Calculated properties

Cd(NO₃)(OH)·H₂O in Pbca, #61; r2SCAN+rVV10; energy above hull 0.0 meV/atom; cohesive energy 3.66 eV/atom; density 3.46 g/cm³